DFT results

At the r²SCAN level, Ca$_2$Zn$_2$SiGe [C2/m, No. 12] shows a unit cell volume (24 atoms) of 511.8 Å³.
According to GFN1-xTB (tight binding), B2NP [Pmm2] has a cell volume of 99.03 Å³ and a number of atoms in the cell of 8.
At the r²SCAN level, the yttrium gallium germanide YGaGe [I4$_1$md, No. 109] shows a unit cell volume of 247.1 Å³ and a number of formula units Z of 4.
According to GGA-PBEsol, Sc8Pt4Cu2ZnCd [P2/m] has a volume of the conventional unit cell of 280.8 Å³ and a number of formula units Z of 1.
At the r2SCAN+D4 level, Cu$_3$GaBr$_2$Cl$_4$ [P31m, No. 157] shows a cell volume of 240.6 Å³, a number of formula units Z of 1 and a volume per atom of 24.06 Å³.
At the rev-vdW-DF2 level, Ti2S2SeTe [Cm] shows a cell volume of 259.9 Å³, a number of formula units Z of 2 and a volume per atom of 21.66 Å³.
At the r2SCAN+rVV10 level, AgTe2Tm [P-3m1, No. 164] shows a conventional cell volume (Z = 1) of 110.6 Å³.
At the r²SCAN level, Li3TlBi2 [P-3m1] shows a conventional cell volume (Z = 1) of 135.8 Å³.
At the GGA-PBEsol level, MgCN$_2$ [Pnma, No. 62] shows a unit cell volume (16 atoms) of 168.3 Å³ and a volume per atom of 10.52 Å³.
According to r²SCAN, intermetallic BaPdAg$_2$Ga$_4$ [R-3m, No. 166] has a unit cell volume (hexagonal axes, Z = 3) of 497.3 Å³.
At the r²SCAN level, the lanthanum iron germanide LaFeGe [P4/nmm, No. 129] shows a unit cell volume of 129.2 Å³ and a number of formula units Z of 2.
At the GGA-PBEsol level, HfIn [Pnma] shows a unit cell volume of 175.1 Å³ and a number of formula units Z of 4.
At the r2SCAN+rVV10 level, LaWO5 [P-1] shows a unit cell volume of 362.3 Å³ and a number of formula units Z of 4.
According to vdW-DF-C09, the gold copper oxide AuCuO$_4$ [Amm2, No. 38] has a volume of the unit cell of 125.9 Å³, a number of atoms in the cell of 12 and a volume per atom of 10.49 Å³.
According to GGA-PBEsol, HfTiMn$_3$SiH$_3$ [R3m, No. 160] has a unit cell volume (hexagonal axes, Z = 3) of 260.3 Å³.
At the r²SCAN level, CsCl-type ThP shows a unit-cell volume (Z = 1) of 45.03 Å³.
According to r²SCAN, the yttrium niobium oxide Y$_3$NbO$_7$ [Pnma, No. 62] has a unit cell volume (Z = 4) of 582.3 Å³.
According to MACE-MPA-0 (machine-learned potential), PuGe [Pnma] (remark: doubtful: it relaxed to a cell whose proportions differ from the given one's by over 8%) has a unit-cell volume of 189.2 Å³ and a number of atoms in the cell of 8.
According to GFN1-xTB (tight binding), Sn$_4$SiGe$_3$ [R3m, No. 160] has a cell volume V (hexagonal axes, 24 atoms) of 677.2 Å³.
At the SevenNet-l3i5 (machine-learned potential) level, intermetallic NiAg$_4$ [Immm, No. 71] shows a volume of the unit cell of 167.9 Å³ and a number of formula units Z of 2.
According to vdW-DF3-opt2, the potassium thallium oxide KTlO [C2/m, No. 12] has a unit cell volume (Z = 4) of 277.6 Å³.
According to MACE-MPA-0+D3(BJ) (machine-learned potential), BaTaSbO$_6$ [F-43m, No. 216] has a cell volume V of 512.8 Å³ and a number of formula units Z of 4.
At the r²SCAN level, intermetallic SrFe$_2$Ni$_3$ [P6/mmm, No. 191] shows a unit cell volume of 89.82 Å³ and a number of atoms in the cell of 6.
At the PET-MAD-S 1.6 (machine-learned potential) level, the yttrium scandium indium nitride Y$_2$ScInN$_4$ [I-4m2, No. 119] shows a volume of the conventional unit cell of 214.4 Å³ and a number of atoms in the cell of 16.
According to r²SCAN, CGeMn2Y [Cmcm, No. 63] has a unit-cell volume (20 atoms) of 300.8 Å³.
At the GGA-PBEsol level, Zn7S2Se3Te2 [R3m] shows a cell volume V (hexagonal axes, Z = 3) of 964.4 Å³.
At the r2SCAN-L level, Sc$_2$SbAs [R-3m, No. 166] shows a unit cell volume (hexagonal axes) of 273.5 Å³ and a number of formula units Z of 3.
At the r²SCAN level, the barium yttrium copper sulfide Ba$_2$YCu$_5$S$_6$ [C2/m, No. 12] shows a volume of the unit cell (Z = 2) of 564.5 Å³.
According to r²SCAN, the cesium gold selenide Cs$_5$AuSe$_2$ [P4/nmm, No. 129] has a unit-cell volume of 760.5 Å³ and a number of atoms in the cell of 16.
At the MACE-MPA-0 (machine-learned potential) level, La$_5$CS$_4$ [I4/m, No. 87] shows a volume of the unit cell (20 atoms) of 493.2 Å³ and a volume per atom of 24.66 Å³.
At the GGA-PBE level, GeSi$_4$ [R-3m, No. 166] shows a unit-cell volume (hexagonal axes) of 631.0 Å³ and a number of formula units Z of 6.
According to PET-OMAD-S (machine-learned potential), In$_4$GaP$_2$As$_3$ [Cm, No. 8] has a conventional cell volume (20 atoms) of 517.5 Å³.